Calculated properties

Ir2CoCuAl4 (space group C222) was studied in PBEsol, where its volume of the unit cell equals 209.3 Å³, its number of atoms in the cell equals 16 and its volume per atom equals 13.08 Å³.